DFT results

compound	symmetry	case	theory	remark	result
La6PuO12	R-3	-	r2SCAN	-	effective density of valence states at 300 K 7.2e+20 per cm³; distance to the next valence band of its spin 0.68 eV; distance to the valence top of the other spin 0.81 eV
Al2Au3PdZr2	P3m1	-	r2SCAN	-	bulk modulus 151 GPa
IrAlBr6	C2	T = 600 K	r²SCAN+rVV10	-	lattice thermal conductivity 2.2 W/(m K); isotopically pure lattice thermal conductivity 2.2 W/(m K); lattice thermal conductivity in 100 nm grains 1.6 W/(m K); lattice thermal diffusivity 1.4 mm²/s; isochoric heat capacity 1.54 MJ/(m³ K); heat capacity weighted anharmonic linewidth percent of frequency 2.6
BaH2(100) (Pnma) on WSe2(0001) (P6_3/mmc)	-	-	r²SCAN+rVV10	-	work of separation 0.355 J/m²; shortest distance across 2.80 Å; interface dipole -0.148 eV
CrLiSe2	R-3m	-	PBEsol	doubtful	hole mass (harmonic mean over directions) 1.618 m_e
TaRuRhPd	Pmmm	-	r2SCAN	-	mean interband ε2 from 800 to 2500 nm 34
HgGa4Sb4Te	R3m	at 600 K	r²SCAN+rVV10	-	cubic forces at classical thermal displacements percent of harmonic 26; four phonon percent of heat carrying phonons scattering 37; tunnelling percent of conductivity 11
rhombohedral PbCs4Br6	-	-	r²SCAN+rVV10	-	highest phonon frequency 131 cm-1; highest longitudinal phonon frequency at gamma 131 cm-1; mean phonon frequency 68 cm-1; Debye temperature of the mean phonon frequency 130 K; widest phonon gap 0 cm-1; zero point energy 12.6 meV/atom
Bi2AgPd8	Immm	-	r2SCAN	-	permittivity at 633 nm (ε1) -11; permittivity at 633 nm (ε2) 20
MoSc6O12	R-3	-	r2SCAN	-	rms displacement along one axis at 298 K (Sc) 0.072 Å; rms displacement along one axis at 298 K (Mo) 0.058 Å; rms displacement along one axis at 298 K (O) 0.080 Å
TaBi2AgO6	P2_1/c	-	r²SCAN shifted to the HSE06 gap	-	onset of direct absorption at 1 per μm 3.89 eV; theoretical onset above band gap 0.67 eV; onset of direct absorption at 10 per μm 4.23 eV; direct absorption at 589 nm 0.00 per μm; efficiency of an ideal solar cell 0.5 μm thick by direct absorption 0.2 %
ScCaP	I4/mmm	-	r2SCAN	-	unscreened plasma energy of free electrons 2.68 eV; least unscreened plasma energy over polarisations 1.18 eV; lowest plasmon 14.62 eV; sunlight absorbed by an opaque piece 67 %; daylight through a 10 nm film 64 %; width of hyperbolic range 0.31 eV